PBEsol on HSE06 bands with spin–orbit coupling gives tetragonal germanium(IV) oxide (+1.5% (001) biaxial strain) a directionally averaged electron mobility at 300 K of 354.9 cm2/V·s, a mean electron mobility in the plane of strain at 300 K of 314.5 cm2/V·s and a 300 K electron mobility, perpendicular to the plane of strain of 435.7 cm2/V·s. r2SCAN gives lithium aluminium oxide (LiAlO2) [Fmm2] (remark: without LO-TO splitting) a highest Γ-point phonon frequency of 918 cm^-1.